r2SCAN meta-GGA run on PbGe(PO4)2 (space group C2/c) finished: electrons per atom (filled shells, Pb 6s) = 1.9, band centre from the valence band top (filled shells, Pb 6s) = -4.79 eV, electrons per atom (filled shells, Pb 6p) = 0.8, band centre from the valence band top (filled shells, Pb 6p) = -3.27 eV, electrons per atom (filled shells, Ge 4s) = 0.6, band centre from the valence band top (filled shells, Ge 4s) = -9.80 eV
r2SCAN meta-GGA run on CsRbPb2F6 (space group Amm2) finished: electrons per atom (filled shells, Pb 6p) = 0.8, band centre from the valence band top (filled shells, Pb 6p) = -3.68 eV, electrons per atom (filled shells, F 2p) = 5.7, band centre from the valence band top (filled shells, F 2p) = -3.12 eV